First-principles data

Crystal	Space group	Case	Method	Remark	Result
Na3AlS3	P21/c, monoclinic	(001) surface plane, top layer S, then Na	r2SCAN	-	E_SS − E_V (filled surface states) 0.20 eV; E_CBM − E_SS (lowest unoccupied surface state) 0.14 eV; tensile surface stress τ averaged over in-plane directions 0.1 N/m
PtSeS on PtSTe	-	-	r2SCAN+rVV10 with HSE06 band edges	this method failed a lab check: barrier for holes	VBO (PtSTe − PtSeS) 1.400 eV
BiSc2TaO8	Cmmm, orthorhombic	-	r2SCAN	-	energy separation between the two highest valence bands 0.49 eV
NiTe2/single-layer InSe	-	-	r2SCAN+rVV10 with HSE06 band edges	this method failed a lab check: a barrier's change between two contacts, against spectra	barrier height Φ_Bn 0.521 eV; barrier height Φ_Bp 1.891 eV
Tl3Cd2MnCl9	P-3m1, trigonal	-	HSE06	-	calculated direct gap E_g^dir 3.48 eV; calculated electronic band gap E_g with SOC included 3.17 eV
Ni2PtGe	I4/mcm	-	r2SCAN	-	⟨V_Bader⟩(Ni) 10.6 Å^3; ⟨V_Bader⟩(Pt) 17.3 Å^3; ⟨V_Bader⟩(Ge) 11.8 Å^3
CaPdSn2	Cmcm, orthorhombic	-	r2SCAN	-	ρ × λ (worst axis) 19.9 ×10⁻¹⁶ Ω m²
LaPt2In5	Immm	-	r2SCAN	-	interband imaginary permittivity ε″ at 3 eV 13; interband imaginary permittivity ε″ at 5 eV 7.1
Hf5TaC4	C2/m, monoclinic	-	r2SCAN	metallic, and in good metals electrons carry most of the heat	B/G ratio 2.66; compressional wave velocity 4.75 km s⁻¹; S-wave velocity V_S 2.38 km s⁻¹; average sound speed v_avg 2.67 km s⁻¹; Debye temperature (Θ_D) 327 K; κ_L,min 0.89 W/(m K)
amorphous HfSiO4	-	Sb on Hf's site, mean over sites	HSE06	this method failed its lab check; a learned potential made the glass	(1+/0) level relative to the valence band maximum 2.85 eV; (1+/0) level's depth below the conduction band minimum 3.09 eV; (0/1-) level relative to the valence band maximum 2.13 eV; (0/1-) level's depth below the conduction band minimum 3.81 eV; (1+/1-) level relative to the valence band maximum 2.49 eV; (1+/1-) level's depth below the conduction band minimum 3.45 eV
C2H14CuF8N2O4V2	P-1, triclinic	-	r2SCAN+U+rVV10	-	C11 80.5 GPa; C12 38.8 GPa; C13 28.9 GPa; C22 65.1 GPa; C23 22.6 GPa; C33 63.5 GPa
LiS	P63/mmc	-	HSE06	-	calculated energy gap 2.25 eV
SrAc2Bi9	P4/mmm, tetragonal	-	r2SCAN+rVV10	-	formation energy from the elements -0.59 eV/atom
Cd3BeTe4	I-42m, tetragonal	dysprosium substituting for cadmium, 2a (0, 0, 0)	HSE06	4f levels left out	(1+/0) level relative to the valence band maximum 2.05 eV; (1+/0) level's depth below the conduction band minimum 0.02 eV
V3O7	C2/c, monoclinic	-	r2SCAN+U	without LO-TO splitting	ω_max(Γ) 1095 cm-1
NiCr11S16	C2/m, monoclinic	-	r2SCAN	-	formation energy from the elements -0.99 eV/atom
AgScSeS	Cm, monoclinic	-	r2SCAN	-	per-atom electron population of the occupied Ag(4d) states 9.8; occupied Ag 4d band centre relative to the VBM -3.55 eV; per-atom electron population of the occupied Sc(3d) states 1.6; per-atom electron population of the occupied Se(4p) states 4.8; occupied Se 4p band centre relative to the VBM -2.80 eV; per-atom electron population of the occupied S(3p) states 4.9
CaNpRh5P2	P4/mmm	-	r2SCAN	-	density of electronic states at ε_F 0.41 per eV per atom
glassy SiO0.33N1.11	-	-	r2SCAN+rVV10	a learned potential made the glass; this method failed its lab check; its conductivities tend to be low	harmonic Allen-Feldman heat conductivity at 300 K 1.35 W/(m K); thermal diffusivity (300 K) 0.664 mm²/s
Sr3PbO4	Pm-3m	-	HSE06	-	formation energy from the elements -2.30 eV/atom
K2NiF4-type Ca2SiO4	I4/mmm, tetragonal	selenium substituting for silicon, substituted fraction x = 1/5	RS-DDH	-	calculated maximum gap around the Fermi energy 5.864 eV; calculated HOMO-LUMO gap 5.864 eV
Mg2Cr3TiS8	R-3m, rhombohedral	T = 300 K	r2SCAN	-	a-axis lattice thermal conductivity of a single 100 nm grain 6.3 W/(m K); lattice contribution to the thermal conductivity along b within one grain of size 100 nm 6.3 W/(m K); lattice thermal conductivity along the c axis within a single 100 nm grain 5.9 W/(m K)
Co2Fe3Sb(PO4)6	P1, triclinic	-	r2SCAN+U	-	C44 61.3 GPa; C55 58.3 GPa; C66 60.8 GPa; C14 2.2 GPa; C15 -3.8 GPa; C16 -2.6 GPa
BaHCl	P4/nmm	electrons	HSE06+SOC	-	(S²σ/τ)_max at T = 300 K 3.2 ×10¹⁰ W/(m K² s); (S²σ/τ)_max at T = 600 K 9.0 ×10¹⁰ W/(m K² s); (S²σ/τ)_max at T = 900 K 16 ×10¹⁰ W/(m K² s)
Ti2Ni2GeSi	R3m, rhombohedral	-	r2SCAN	-	conduction-band effective mass 0.94 m₀
RbVCl3	P63/mmc, hexagonal	-	GW (G0W0@r2SCAN)	-	calculated energy gap 4.61 eV
Hf3C2N	P-3m1, trigonal	-	r2SCAN	-	reflectance at a wavelength of 450 nm 27 %; reflectance at a wavelength of 550 nm 25 %; reflectance at a wavelength of 633 nm 29 %; reflectance at a wavelength of 650 nm 31 %
Mn2FeSbO6	P21/c, monoclinic	-	r2SCAN+U	-	Mn rms displacement from equilibrium along a, ⟨u_a²⟩^(1/2), at 298 K 0.083 Å; RMS atomic displacement (Mn, b axis, 298 K) 0.078 Å; root-mean-square displacement of manganese along the c axis at 298 K 0.090 Å; Fe rms displacement from equilibrium along a, ⟨u_a²⟩^(1/2), at 298 K 0.065 Å; RMS atomic displacement (Fe, b axis, 298 K) 0.062 Å; root-mean-square displacement of iron along the c axis at 298 K 0.065 Å
Y6Cu5	Immm, orthorhombic	-	r2SCAN	-	interband imaginary permittivity ε″ at 3 eV 6.4; interband imaginary permittivity ε″ at 5 eV 7.5
EuOBr	P4/nmm	+2.4% uniaxial strain along [001], other dimensions held	MGGAC	-	magnetic moment 2.00 μB per atom
glassy In2O3-ZnO-Al2O3 (43.8 mol% ZnO and 12.5 mol% Al2O3, balance In2O3)	-	-	r2SCAN+rVV10	a learned potential made the glass; this method failed its lab check; its conductivities tend to be low	Allen–Feldman thermal conductivity κ_AF at T = 100 K 0.436 W/(m K); Allen–Feldman thermal conductivity κ_AF at T = 150 K 0.570 W/(m K); Allen–Feldman thermal conductivity κ_AF at T = 200 K 0.662 W/(m K); Allen–Feldman thermal conductivity κ_AF at T = 250 K 0.725 W/(m K); Allen–Feldman thermal conductivity κ_AF at T = 400 K 0.819 W/(m K); Allen–Feldman thermal conductivity κ_AF at T = 500 K 0.847 W/(m K)
Ba3Mn2O8	R-3m, rhombohedral	-	Boltzmann equation in r2SCAN+U	-	coherence fraction κ_C/κ_L at 300 K (r2SCAN+U, BTE) 31.71 %; mean relative phonon linewidth at 300 K (BTE, r2SCAN+U) 7.18 %